[AM05] tetragonal palladium platinum silicide PdPtSi (P4/nmm, tetragonal): calculated bandgap = 0.00 eV
[HISS+SOC] Hf2NbSnS8 (P2/m): calculated bandgap = 0.00 eV
[optB88-vdW] monoclinic yttrium scandium gallium nitride YSc2GaN4 (Cm, monoclinic), on the lattice of YSc2InN4: calculated bandgap = 0.72 eV
[r2SCAN] orthorhombic Cr-Co-Ni compound CrCo2Ni6 (Fmmm, orthorhombic): calculated bandgap = 0.00 eV
[HSE06] triclinic EuFe6O34P8Rb7 (P-1, triclinic): calculated bandgap = 2.81 eV
[r2SCAN] orthorhombic radium copper oxide RaCuO2 (Cmcm, orthorhombic): calculated bandgap = 0.92 eV
[r2SCAN] rocksalt CdSe: calculated bandgap = 0.00 eV [lab value: CdSe (phase not stated): band gap 1.7 eV (bulk macrocrystals)]
[HSE06] Rb2MoO2F4 (Cmc21): calculated bandgap = 5.26 eV
[DD-RSH-CAM] Na4SiGeO6 (Cm), 2 + 2 superlattice (remark: doubtful: differences from other cells or methods may come from unequal k-meshes, smearings or other settings): calculated bandgap = 7.96 eV
[HSE06] tetragonal Ge2InNbO8 (I-4m2, tetragonal): calculated bandgap = 4.69 eV
[HSE06] rhombohedral Li3NbS3Te (R3m, rhombohedral), +1% biaxial strain in the (0001) plane: calculated bandgap = 3.11 eV
[HSE06] MgTeSe (Se content 75.6%) (F-43m, cubic), randomly substituted solid solution: calculated bandgap = 3.09 eV
[GLLB-SC] monoclinic GeHfN8Si4 (Pm, monoclinic): calculated bandgap = 4.94 eV
[HSE06] rhombohedral Cl2PtSnTe2 (R-3m, rhombohedral): calculated bandgap = 1.18 eV
[HSE06] tetragonal calcium aluminum nitride Ca3AlN3 (P4/mmm, tetragonal), +2% uniaxial strain along [001], other dimensions held: calculated bandgap = 0.00 eV
[HSE06] trigonal GaH2N (P3m1, trigonal): calculated bandgap = 4.90 eV